First-principles data

| formula | space group | system | functional | result |
|---|---|---|---|---|
| TiSiC2 | P3m1 | -2% uniaxial strain along [0001] | GLLB-SC | electron band mass 0.33 m₀ |
| HfSb₂S₅ | C2/m | - | r2SCAN+rVV10 | atomic volume 23.7 Å³/atom |
| SrAlSi (strontium aluminum silicide) | P6̄m2 | - | r2SCAN | atomic volume 24.9 Å³/atom |
| NaTl-type LiGa | - | -2% biaxial strain in the (001) plane | PBE | lowest q = 0 optical phonon frequency ν_opt (minus sign if imaginary) 165.2 1/cm |
| Nb6Cu5Ga2 | P212121 | - | r2SCAN, from the Fermi surface | average plasma frequency ωp 1.36 eV |
| Janus PtSSe | - | ultrathin sheet, 4 layers | rev-vdW-DF2 | energy of cleavage 0.51 J m⁻² |
| NiF3 | Fd-3m | - | r2SCAN+U | E_form -1.80 eV atom⁻¹ |
| PbHfO3 | R3c | - | at 0 K, r2SCAN+rVV10 | largest linear electro-optic coefficient at constant strain 13.64 pm/V; highest clamped EO figure of merit n³r 174.3 pm/V; maximum clamped electro-optic figure of merit n³r/ε (ε along the field) 3.28 pm/V |